{"formula": "DyFeO3 orthoferrite", "xc": "r2SCAN", "volume of the conventional unit cell [Å³]": 223.4, "number of formula units Z": 4, "volume per atom [Å³]": 11.17}
{"formula": "Hf2Zr3Al", "sg": "R32", "xc": "PBEsol", "volume of the conventional unit cell (hexagonal axes) [Å³]": 378.8, "number of atoms in the cell": 18}
{"formula": "LiYAuAl", "sg": "F-43m, No. 216", "xc": "PBEsol", "volume of the conventional unit cell [Å³]": 288.7, "number of formula units Z": 4}
{"formula": "Ac4BCl5", "sg": "Immm, No. 71", "xc": "r2SCAN+rVV10", "volume of the conventional unit cell [Å³]": 614.0, "number of formula units Z": 2}
{"formula": "HfSnPtS6", "sg": "P-31c, No. 163", "xc": "rev-vdW-DF2", "volume of the conventional unit cell (18 atoms) [Å³]": 395.6}
{"formula": "ScTaAg2Ga2", "sg": "Pmc21", "xc": "PBEsol", "volume of the conventional unit cell [Å³]": 202.9, "number of formula units Z": 2, "volume per atom [Å³]": 16.91}
{"formula": "hexagonal LiO", "sg": "P63/mmc, No. 194", "xc": "HSE06", "volume of the conventional unit cell (8 atoms) [Å³]": 64.14, "volume per atom [Å³]": 8.018}
{"formula": "ordered InSe0.5S0.5", "sg": "Pm, No. 6", "xc": "r2SCAN+D3(BJ)", "volume of the conventional unit cell (8 atoms) [Å³]": 223.9}
{"formula": "Mn4Co2GaSi", "sg": "P-4m2, No. 115", "xc": "PBEsol", "remark": "doubtful", "volume of the conventional unit cell (Z = 1) [Å³]": 87.87}
{"formula": "ZrPdGe", "sg": "P-6m2, No. 187", "xc": "r2SCAN", "volume of the conventional unit cell [Å³]": 51.54, "number of formula units Z": 1, "volume per atom [Å³]": 17.18}
{"formula": "Y2ScS3", "sg": "P-3m1", "xc": "r2SCAN", "volume of the conventional unit cell (6 atoms) [Å³]": 119.7, "volume per atom [Å³]": 19.95}
{"formula": "Cs3TlSn4", "sg": "Ama2, No. 40", "xc": "PBE", "volume of the conventional unit cell [Å³]": 1605, "number of atoms in the cell": 32}
{"formula": "KRb2Ag3O6", "sg": "C2/m, No. 12", "xc": "MACE-MPA-0 (machine-learned potential)", "volume of the conventional unit cell (Z = 4) [Å³]": 863.0}
{"formula": "Nb2GeC MAX phase", "xc": "HSE03", "volume of the conventional unit cell (8 atoms) [Å³]": 113.4, "volume per atom [Å³]": 14.18}
{"formula": "Ca2NbWO6", "sg": "P21/c, No. 14", "xc": "r2SCAN", "volume of the conventional unit cell [Å³]": 241.8, "number of atoms in the cell": 20, "volume per atom [Å³]": 12.09}
{"formula": "NaCuSe", "sg": "P63/mmc", "xc": "OFR2", "volume of the conventional unit cell [Å³]": 116.7, "number of formula units Z": 2}
{"formula": "Cu3SbTeS3", "sg": "R3m", "xc": "HSE06", "volume of the conventional unit cell (hexagonal axes) [Å³]": 516.8, "number of atoms in the cell": 24, "volume per atom [Å³]": 21.53}
{"formula": "Ga5ScN6", "sg": "P3m1, No. 156", "xc": "PBE", "volume of the conventional unit cell [Å³]": 146.8, "number of formula units Z": 1}
{"formula": "CaAl4Se7", "sg": "Pmn21", "xc": "r2SCAN+rVV10", "volume of the conventional unit cell [Å³]": 642.2, "number of formula units Z": 2}
{"formula": "Ag9Au2Sn", "sg": "P4/mmm, No. 123", "xc": "r2SCAN", "volume of the conventional unit cell (Z = 1) [Å³]": 213.8}
{"formula": "MgMn4Ge3", "sg": "Cmcm, No. 63", "xc": "r2SCAN", "volume of the conventional unit cell (32 atoms) [Å³]": 482.6}
{"formula": "Re3SnGe2", "sg": "P6/mmm, No. 191", "xc": "HSE12s", "volume of the conventional unit cell [Å³]": 107.0, "number of formula units Z": 1, "volume per atom [Å³]": 17.83}
{"formula": "Sr2PdRhO6", "sg": "C2/m", "xc": "r2SCAN", "volume of the conventional unit cell (20 atoms) [Å³]": 245.8}
{"formula": "BaLaPt2Si6", "sg": "P4mm, No. 99", "xc": "r2SCAN", "volume of the conventional unit cell (10 atoms) [Å³]": 190.3}
{"formula": "SrSnSO6", "sg": "P312", "xc": "vdW-DF2", "volume of the conventional unit cell [Å³]": 124.3, "number of atoms in the cell": 9}
{"formula": "CdPtSn2O6", "sg": "Cmmm, No. 65", "xc": "TM", "volume of the conventional unit cell (Z = 2) [Å³]": 255.4}
{"formula": "face-centered cubic Tc", "xc": "PBE", "volume of the conventional unit cell [Å³]": 57.88, "number of atoms in the cell": 4}
{"formula": "HfTiNbSe6", "sg": "R3", "xc": "rVV10", "volume of the conventional unit cell (hexagonal axes, 27 atoms) [Å³]": 636.8, "volume per atom [Å³]": 23.58}
{"formula": "NaNi17CuIn36Sn5", "sg": "P1, No. 1", "xc": "r2SCAN", "volume of the conventional unit cell [Å³]": 1169, "number of formula units Z": 1, "volume per atom [Å³]": 19.49}
{"formula": "AlBN2", "sg": "P3m1, No. 156", "xc": "PET-OMAD-S (machine-learned potential)", "volume of the conventional unit cell (Z = 1) [Å³]": 32.88}
{"formula": "Sn2CO6", "sg": "C222", "xc": "PBE", "volume of the conventional unit cell [Å³]": 303.6, "number of formula units Z": 2}
{"formula": "double perovskite Ba2YSbO6", "sg": "Fm-3m", "xc": "HSE06", "volume of the conventional unit cell [Å³]": 595.6, "number of formula units Z": 4, "volume per atom [Å³]": 14.89}